formula; symmetry; functional; result
Cu15Nb2V3Se20; P-42m; DFT (r2SCAN); "electrons per atom (filled shells, Cu 3d) 9.7; band centre from the valence band top (filled shells, Cu 3d) -2.44 eV; electrons per atom (filled shells, Nb 4d) 4.2; band centre from the valence band top (filled shells, Nb 4d) -3.30 eV; electrons per atom (filled shells, V 3d) 3.9; band centre from the valence band top (filled shells, V 3d) -2.51 eV"
CaMgAg4; P6/mmm; DFT (r2SCAN); "electrons per atom (filled shells, Ag 4d) 9.9; band centre from the Fermi level (filled shells, Ag 4d) -4.91 eV"